According to r2SCAN, Y<sub>2</sub>Au<sub>5</sub>Ga<sub>3</sub> [Cmc2<sub>1</sub>, No. 36] has a per-atom electron population of the occupied Ga(4p) states of 2.5 and a mean energy of the filled gallium 4p states measured from the Fermi level of -3.37 eV.
According to r2SCAN, orthorhombic LaPdO3 (lanthanum palladium oxide) [Pnma, no. 62] has a per-atom electron population of the occupied O(2p) states of 4.8 and a mean energy of the filled oxygen 2p states measured from the Fermi level of -3.79 eV.